the study of adsorption in HSE06+D4 (starting from r²SCAN's structures) predicts that a (010)-oriented surface of monoclinic Ag$_{2}$GeHgS$_{4}$ in Pc, monoclinic has a CO adsorption energy (HSE06+D4) of -0.26 eV.

DFT (r2SCAN) gives monoclinic Fe$_{2}$Ge$_{2}$Np in C2/m, monoclinic an average Bader volume per Np atom of 21.1 Å^3, an average Bader volume per Fe atom of 13.3 Å^3 and an average Bader volume per Ge atom of 19.2 Å^3.

DFT (r2SCAN) predicts that cubic Ge$_{7}$Sn in P$\bar{4}$3m, cubic has a r²SCAN adhesion energy per unit area on zinc (0001) of 1.03 J/m2.

r²SCAN+U predicts that BaFeCr2O8 in C2/m has an enthalpy of formation of -2.08 eV per atom.

DFT (r2SCAN) predicts that orthorhombic Am$_{2}$CsLiO$_{4}$ in Cmcm, orthorhombic has an average Bader volume per Cs atom of 30.7 Å^3, an average Bader volume per Li atom of 2.9 Å^3, an average Bader volume per Am atom of 18.7 Å^3 and an average Bader volume per O atom of 15.0 Å^3.

DFT (r2SCAN) gives tetragonal BMn in I4$_{1}$/amd, tetragonal a magnetic moment of 1.09 μB per atom. Experimentally, BMn (Pnma) has a saturation moment per atom of 0.96 μB (0 K).

DFT (r2SCAN) predicts that V3W5Cu2 in P-1 has an enthalpy of formation of -0.05 eV per atom.

r²SCAN+U and HSE06 gives rhombohedral C$_{2}$CaNiO$_{6}$ in R$\bar{3}$, rhombohedral an ε$_{s}$ of 7.5.

DFT (r2SCAN) gives a N interstitial in monoclinic N$_{6}$Sc$_{5}$Ti in C2/m, monoclinic a binding energy E$_{b}$ of one inserted N atom of -2.96 eV, an excess volume of the cell with one added N atom over the pristine cell of 10.6 Å^3 and a change in total cell magnetisation on addition of one nitrogen atom of 0.00 μ_B.

DFT (r2SCAN) predicts that Hf8C3N3S2 in P-3m1 has a real part of the dielectric function at 633 nm of -6.7 and an imaginary part of the dielectric constant at a wavelength of 633 nm of 18.

r²SCAN + spin-orbit coupling gives K3LaY2Se6 in C2/m a SO split-off energy of 0.39 eV, a valence-band spin splitting of 0.00 meV, a coefficient α of the SOC-induced valence-band spin splitting of 0.00 eV Å, a conduction-band spin splitting of 0.00 meV and a conduction band spin splitting parameter α$_{c}$ of 0.00 eV Å.

DFT (r2SCAN) predicts that Ni3ZnGa2 in P4/mmm has an interband imaginary permittivity ε″ at 3 eV of 7.7 and an interband imaginary permittivity ε″ at 5 eV of 8.5.

r²SCAN+rVV10 predicts that GeH on SnS has an interlayer adhesion energy of 10.68 meV/Å², a van der Waals gap of 2.59 Å and an interfacial dipole of -0.046 eV.

r²SCAN+rVV10 predicts that RbAgGa2Br8 in P-3 has an n-type DOS effective mass of 0.36 m₀, an effective DOS N$_{c}$ (T = 300 K) of 5.5e+18 per cm³, an energy difference between the first and second conduction bands of 0.83 eV, a m$_{h}$* of 3.9 m₀, an effective hole mass for density of states calculations of 7.7 m₀ and a N$_{v}$ at room temperature of 5.3e+20 per cm³.

r²SCAN+rVV10 shifted to the HSE06 gap gives monoclinic AgBr$_{2}$I in C2/m, monoclinic a direct-transition absorption onset at α = 10 × 10⁴ cm⁻¹ of 2.35 eV and an ideal solar conversion efficiency of a 0.5 micron thick PV cell without phonon-assisted absorption of 23.1 %.

Meep, on r²SCAN with the gap of HSE06 gives Ba6Sr3CaGe4N12 in P1 an extinction ratio of the wire-grid polariser at a wavelength of 193 nm of 50.1 dB and a wire-grid polarizer transmittance at 193 nm of 27 %.

hybrid DFT (HSE06) gives Ar$_{i}$ diffusion in α-quartz O$_{2}$Si in P3$_{2}$21, trigonal (neutral charge state) an E$_{mig}$ along [0 0 1] of 0.14 eV.

DFT (r2SCAN) predicts that a neutral vacancy on the As sublattice in monoclinic As$_{2}$Ga$_{2}$Sr in P2/m, monoclinic (site 2n at 0.24 0.5 0.02, As-rich) has a defect formation enthalpy ΔH$_{f}$ of 3.30 eV.

r²SCAN+rVV10 gives triclinic GeSe$_{3}$Ti in P$\bar{1}$, triclinic a magnetic moment of 0.00 μB per atom.

DFT (r2SCAN) gives a (10$\bar{1}$0)-oriented surface of hexagonal FK in P6$_{3}$/mmc, hexagonal an E$_{vac}$ − E$_{VBM}$ of 5.48 eV. When FK (Fm-3m) is measured, the surface ionisation energy is 10.44 eV (photoelectric threshold).

DFT (r2SCAN) predicts that Hf4SnSiC2 in P-6m2 has a N(E$_{F}$) of 0.28 per eV per atom.

DFT-LDA predicts that orthorhombic Al$_{3}$Zn$_{3}$Zr$_{2}$ in Pmmm, orthorhombic (remark: doubtful: it includes the strain energy of another functional's geometry) has an enthalpy of formation of -0.46 eV per atom.

r²SCAN + spin-orbit coupling predicts that electrons in BaCaAl4O8 in P-31m has a maximum power factor divided by relaxation time at room temperature of 2.7 ×10¹⁰ W/(m K² s), a maximum power factor divided by relaxation time at 600 K of 7.2 ×10¹⁰ W/(m K² s) and a maximum power factor divided by relaxation time at 900 K of 13 ×10¹⁰ W/(m K² s).

DFT (r2SCAN) predicts that rhombohedral Cr$_{3}$Hf$_{2}$V in R$\bar{3}$m, rhombohedral has a volume-specific absorption cross-section σ$_{abs}$/V of a small sphere in H₂O (400–700 nm) of 11 μm²/μm³ and a volume-specific absorption cross-section σ$_{abs}$/V of a small sphere in H₂O (700–1350 nm) of 3.2 μm²/μm³.